First-principles data

crystal, space group, system, method, remark, result
Sn2ZrS4Se2, "Cm, monoclinic", "under biaxial strain of +1.5% in the (010) plane, other dimensions fixed", r2SCAN+D3(BJ), without LO-TO splitting, highest optical phonon frequency at Γ 323 1/cm
TaO2, "I41/amd, tetragonal", -, r2SCAN, -, C11 723 GPa; C12 93.3 GPa; C13 48.1 GPa; C33 309 GPa; C44 46.8 GPa; C66 78.6 GPa
SiAs4Te7, "P-3m1, trigonal", -, r2SCAN+SOC, "The undoped crystal's own electrons and holes change the coefficient by 10 μV/K or more up to 10¹⁹ per cm³ at 300 K, up to 10²⁰ at 600 K and up to 10²⁰ at 900 K, and the second set's often at heavier doping and lower temperature too. Those values, of which some even have their sign reversed, hang on the gap, and on giving electrons and holes the same relaxation time. r2SCAN usually makes a gap too narrow. HSE06 gives these bands a gap of 0.17 eV", ratio of a-axis electrical conductivity to relaxation time at 300 K without doping 1.4 ×10¹⁸ per Ω m s
MgCoFe2Ti3P6O24, "P1, triclinic", -, r2SCAN+U, -, net magnetic moment μ 0.24 μB/atom